Calculations on Ta<sub>2</sub>Os<sub>3</sub>In in P-3m1 with r2SCAN yield a magnetic moment of 0.00 μB per formula unit.
Calculations on zinc pyroarsenate in C2/m with r2SCAN yield a magnetic moment per formula unit of 0.00 μB.